Calculated properties

HSE06 gives CaHfIr₂Al (I4̄m2) (remark: without LO-TO splitting) a highest zone-center phonon of 310 cm-1. r2SCAN+rVV10 predicts that Ba2CdUS5 (Cmc21) has a mean Bader basin volume (Ba) of 26.2 Å³, a mean Bader basin volume (Cd) of 19.4 Å³, a mean Bader basin volume (U) of 19.9 Å³ and a mean Bader basin volume (S) of 29.7 Å³. r2SCAN predicts that Cr₂MnPd₉ (P4/mmm) has a resistivity times mean free path along worst axis of 13.5 ×10⁻¹⁶ Ω m². r2SCAN+rVV10 predicts that Cs₃RbTe₃S₃ (P1) has a change of the mean refractive index with pressure of 119.13 10⁻³ per GPa, a largest stress-optic coefficient of 154.06 per TPa, a largest acousto-optic figure of merit for longitudinal sound of 1182.16 10⁻¹⁵ s³/kg and a largest Brillouin figure n⁷p²/ρv of 8403 10⁻⁹ m² s/kg. r2SCAN predicts that Sr3Pd4In7 (C2/m) has an electrons per atom (filled shells, Pd 4d) of 9.4, a band centre from the Fermi level (filled shells, Pd 4d) of -2.97 eV, an electrons per atom (filled shells, In 5s) of 1.2, a band centre from the Fermi level (filled shells, In 5s) of -5.49 eV, an electrons per atom (filled shells, In 5p) of 2.2 and a band centre from the Fermi level (filled shells, In 5p) of -2.59 eV. r2SCAN+D4 predicts that PSF₃ (Pmn2₁) has a lowest optical phonon at the zone centre (negative if imaginary) of 44.33 cm⁻¹, a mean electronic relative permittivity of 2.170 and a long-wavelength refractive index (mean over directions) of 1.473. r2SCAN+U+rVV10 predicts that Pb₃MnBr₆Cl₂ (C2/m) has a mean Bader charge (Pb) of 1.26 e, a mean Bader charge (Mn) of 1.36 e, a mean Bader charge (Br) of -0.63 e and a mean Bader charge (Cl) of -0.68 e. r2SCAN+rVV10 predicts that La₂Sc₂BiSb (I4mm) has a bulk modulus of 62 GPa. r2SCAN predicts that Sn7Se2Te5 (C2/m) (+4.5% shear strain between [100] and [010]) (remark: doubtful: differences from other cells or methods may come from unequal k-meshes, smearings or other settings; without LO-TO splitting) has a highest zone-center phonon of 131 cm-1. r2SCAN + spin-orbit coupling predicts that Ba₂ZnBi₂ (Ibam) (remark: The undoped crystal's own electrons and holes change the coefficient by 10 μV/K or more up to 10²⁰ per cm³ at 300 K, up to 10²⁰ at 600 K and up to 10²⁰ at 900 K, and the second set's often at heavier doping and lower temperature too. Those values hang on the overlap, and on giving electrons and holes the same relaxation time. r2SCAN can close a real gap. HSE06 gives these bands no gap) has a undoped Seebeck coefficient (a, 300 K) of 40 μV/K, a undoped Seebeck coefficient (a, 600 K) of 57 μV/K, a undoped Seebeck coefficient (a, 900 K) of 52 μV/K, a undoped Seebeck coefficient (b, 300 K) of -28 μV/K, a undoped Seebeck coefficient (b, 600 K) of -35 μV/K and a undoped Seebeck coefficient (b, 900 K) of -42 μV/K. r2SCAN+U gives BaPdS₂ (Cmcm) a shear modulus of 19 GPa and a Young's modulus of 50 GPa. r2SCAN predicts that Ag₂BeSiS₄ (I4̄) (at 300 K) has a lattice thermal conductivity of 1.4 W/(m K), an isotopically pure lattice thermal conductivity of 1.4 W/(m K), a lattice thermal conductivity in 100 nm grains of 1.2 W/(m K), a lattice thermal diffusivity of 0.76 mm²/s, an isochoric heat capacity of 1.85 MJ/(m³ K) and a heat capacity weighted anharmonic linewidth percent of frequency of 3.7.